Compound & Space group & Method & Remark & Result \\
\hline
C$_{13}$H$_{11}$N$_3$O$_3$ & No. 7 & r2SCAN+rVV10 & - & elastic stiffness constant C$_{44}$ 5.8 GPa; elastic stiffness constant C$_{55}$ 6.9 GPa; elastic stiffness constant C$_{66}$ 11.0 GPa; elastic stiffness constant C$_{15}$ 3.6 GPa; elastic stiffness constant C$_{25}$ 0.2 GPa; elastic stiffness constant C$_{35}$ 4.2 GPa \\
Sc$_4$AsSeS$_2$ & No. 10 & DFT (r2SCAN) & - & elastic stiffness constant C$_{44}$ 77.4 GPa; elastic stiffness constant C$_{55}$ 78.1 GPa; elastic stiffness constant C$_{66}$ 59.6 GPa; elastic stiffness constant C$_{15}$ -23.1 GPa; elastic stiffness constant C$_{25}$ 24.8 GPa; elastic stiffness constant C$_{35}$ 1.2 GPa \\
Tb(SeO3)Cl & Pnma & DFT (r2SCAN) & - & elastic stiffness constant C$_{44}$ 19.1 GPa; elastic stiffness constant C$_{55}$ 38.3 GPa; elastic stiffness constant C$_{66}$ 5.6 GPa \\
CaCr(PO$_4$)$_2$ & No. 147 & r2SCAN+U & elastically unstable & elastic stiffness constant C$_{11}$ 82.1 GPa; elastic stiffness constant C$_{12}$ 63.8 GPa; elastic stiffness constant C$_{13}$ 43.0 GPa; elastic stiffness constant C$_{33}$ 90.1 GPa; elastic stiffness constant C$_{44}$ -38.2 GPa; elastic stiffness constant C$_{14}$ -48.6 GPa \\
CuGe$_2$P$_3$ & No. 9 & DFT (r2SCAN) & - & elastic stiffness constant C$_{44}$ 50.2 GPa; elastic stiffness constant C$_{55}$ 51.1 GPa; elastic stiffness constant C$_{66}$ 65.8 GPa; elastic stiffness constant C$_{15}$ 15.5 GPa; elastic stiffness constant C$_{25}$ -15.5 GPa; elastic stiffness constant C$_{35}$ 0.0 GPa \\
LaVO3 & P21/c & r2SCAN+U & - & elastic stiffness constant C$_{11}$ 316 GPa; elastic stiffness constant C$_{12}$ 136 GPa \\
Cu2CdGeS4 & I-42m & DFT (r2SCAN) & - & elastic stiffness constant C$_{11}$ 105 GPa; elastic stiffness constant C$_{12}$ 69.2 GPa; elastic stiffness constant C$_{13}$ 64.3 GPa; elastic stiffness constant C$_{33}$ 95.8 GPa; elastic stiffness constant C$_{44}$ 40.4 GPa; elastic stiffness constant C$_{66}$ 44.4 GPa \\
Ca$_3$Au & No. 63 & DFT (r2SCAN) & - & elastic stiffness constant C$_{44}$ 7.0 GPa; elastic stiffness constant C$_{55}$ 16.8 GPa; elastic stiffness constant C$_{66}$ 15.8 GPa \\